tetragonal Pt2IrO6 [P42/mnm] by DFT-r2SCAN -> total spin moment per formula unit 0.00 μB
tetragonal Ba3RuNb4O15 [P4/mbm] by DFT-r2SCAN -> total magnetic moment 0.00 μB/formula unit
garnet-type Co3Al2Si3O12 by revPBE (remark: in its own antiferromagnetic order) -> net magnetic moment 0.00 μB per formula unit
V2CAs MAX phase by BEEF-vdW -> total magnetic moment 0.00 μB per formula unit
tetragonal Tb2MgNi2 [P4/mbm] by DFT-r2SCAN (remark: 4f moments left out) -> magnetic moment 0.00 μB per formula unit
tetragonal In4N3 [P-4m2] by r2SCAN+rVV10 -> total spin moment 0.00 μB per formula unit
monoclinic Co2Ni5 [C2/c] by DFT-r2SCAN -> net moment per formula unit 7.43 μB
tetragonal CoTe [P4/nmm] by r2SCAN+rVV10 -> net magnetic moment per formula unit 0.00 μB
tetragonal BaZnPF [P4/nmm] by r2SCAN+rVV10 -> magnetic moment 0.00 μB/formula unit
hexagonal Ni3Pt [P-6m2] by WC (remark: another spin order may be lower) -> net moment per formula unit 2.38 μB
trigonal MnGe2SeTe2 [P3m1] by r2SCAN50 (remark: not the ground state) -> total spin moment 5.00 μB per formula unit
tetragonal TiVO4 [I-4m2] by PBEsol+U -> net magnetic moment per formula unit 1.00 μB